{"compound": "orthorhombic Al8Ag3Ca3", "space_group": "Immm, #71", "method": "r2SCAN", "CIELAB lightness": 82, "a*": 0.00, "CIELAB yellow-blue coordinate b*": -1, "chroma in the CIE L*a*b* colour space": 1}
{"compound": "orthorhombic MgY3C4", "space_group": "Immm, #71", "method": "r2SCAN", "CIELAB lightness": 70, "a*": 1, "CIELAB yellow-blue coordinate b*": 11, "chroma in the CIE L*a*b* colour space": 11}
{"compound": "BaSrZn4", "space_group": "Imm2", "method": "r2SCAN", "CIELAB lightness": 82, "a*": -1, "CIELAB yellow-blue coordinate b*": -1, "chroma in the CIE L*a*b* colour space": 1}
{"compound": "tetragonal PdFeHf2", "space_group": "P4/mmm, #123", "method": "r2SCAN", "CIELAB lightness": 74, "a*": 1, "CIELAB yellow-blue coordinate b*": -1, "chroma in the CIE L*a*b* colour space": 1}
{"compound": "orthorhombic Pd4FeV", "space_group": "Pmmm, #47", "method": "r2SCAN", "CIELAB lightness": 85, "a*": 0.00, "CIELAB yellow-blue coordinate b*": 0.00, "chroma in the CIE L*a*b* colour space": 0.00}
{"compound": "C14 MgCo2", "space_group": "P63/mmc", "method": "r2SCAN", "CIELAB lightness": 83, "a*": 0.00, "CIELAB yellow-blue coordinate b*": -2, "chroma in the CIE L*a*b* colour space": 2}
{"compound": "HfAgAu", "space_group": "I4mm", "method": "r2SCAN", "CIELAB lightness": 76, "a*": -3, "CIELAB yellow-blue coordinate b*": 0.00, "chroma in the CIE L*a*b* colour space": 3}
{"compound": "orthorhombic NiZrAs", "space_group": "Pnma, #62", "method": "r2SCAN", "CIELAB lightness": 75, "a*": 0.00, "CIELAB yellow-blue coordinate b*": 1, "chroma in the CIE L*a*b* colour space": 1}
{"compound": "cubic Ni3Ge", "space_group": "Fm-3m, #225", "method": "r2SCAN", "CIELAB lightness": 76, "a*": 0.00, "CIELAB yellow-blue coordinate b*": 8, "chroma in the CIE L*a*b* colour space": 8}
{"compound": "hexagonal Al2Pd4HfLa", "space_group": "P-6m2, #187", "method": "r2SCAN", "CIELAB lightness": 67, "a*": 9, "CIELAB yellow-blue coordinate b*": -6, "chroma in the CIE L*a*b* colour space": 11}
{"compound": "Sc3Cu4Ge2Si2", "space_group": "Immm", "method": "r2SCAN", "CIELAB lightness": 76, "a*": 1, "CIELAB yellow-blue coordinate b*": 1, "chroma in the CIE L*a*b* colour space": 1}
{"compound": "PtCuAl", "space_group": "Fdd2", "method": "r2SCAN", "CIELAB lightness": 78, "a*": 3, "CIELAB yellow-blue coordinate b*": 4, "chroma in the CIE L*a*b* colour space": 5}
{"compound": "tetragonal SnAuNb2", "space_group": "P4/mmm, #123", "method": "r2SCAN", "CIELAB lightness": 75, "a*": 3, "CIELAB yellow-blue coordinate b*": 3, "chroma in the CIE L*a*b* colour space": 4}
{"compound": "LaIn3", "space_group": "Pm-3m", "method": "r2SCAN", "CIELAB lightness": 89, "a*": -1, "CIELAB yellow-blue coordinate b*": 4, "chroma in the CIE L*a*b* colour space": 4}
{"compound": "Y5Bi4Se", "space_group": "I4/m", "method": "r2SCAN+rVV10", "CIELAB lightness": 69, "a*": -2, "CIELAB yellow-blue coordinate b*": 1, "chroma in the CIE L*a*b* colour space": 2}
{"compound": "La2BeSb4", "space_group": "P-4m2", "method": "r2SCAN+rVV10", "CIELAB lightness": 71, "a*": 2, "CIELAB yellow-blue coordinate b*": 1, "chroma in the CIE L*a*b* colour space": 2}
{"compound": "tetragonal Al3RhSr", "space_group": "P4/nmm, #129", "method": "r2SCAN", "CIELAB lightness": 80, "a*": -5, "CIELAB yellow-blue coordinate b*": 5, "chroma in the CIE L*a*b* colour space": 7}
{"compound": "MgPd6Sb2", "space_group": "C2/m", "method": "r2SCAN", "CIELAB lightness": 76, "a*": 3, "CIELAB yellow-blue coordinate b*": 4, "chroma in the CIE L*a*b* colour space": 5}
{"compound": "orthorhombic Cu4Lu3Ge4", "space_group": "Immm, #71", "method": "r2SCAN", "CIELAB lightness": 74, "a*": 4, "CIELAB yellow-blue coordinate b*": -1, "chroma in the CIE L*a*b* colour space": 4}
{"compound": "hexagonal Re3N", "space_group": "P-6m2, #187", "method": "r2SCAN", "CIELAB lightness": 77, "a*": -1, "CIELAB yellow-blue coordinate b*": 2, "chroma in the CIE L*a*b* colour space": 2}
{"compound": "tetragonal Ni5La2C3", "space_group": "P4/mbm, #127", "method": "r2SCAN", "CIELAB lightness": 71, "a*": 3, "CIELAB yellow-blue coordinate b*": 1, "chroma in the CIE L*a*b* colour space": 3}
{"compound": "Ca2IrAg", "space_group": "P4/mmm", "method": "r2SCAN", "CIELAB lightness": 86, "a*": 2, "CIELAB yellow-blue coordinate b*": 9, "chroma in the CIE L*a*b* colour space": 10}
{"compound": "A15 AlNb3", "method": "r2SCAN", "CIELAB lightness": 81, "a*": 1, "CIELAB yellow-blue coordinate b*": 4, "chroma in the CIE L*a*b* colour space": 5}
{"compound": "tetragonal Zn3NiSr2Ge4", "space_group": "P-4m2, #115", "method": "r2SCAN", "CIELAB lightness": 75, "a*": 1, "CIELAB yellow-blue coordinate b*": -4, "chroma in the CIE L*a*b* colour space": 4}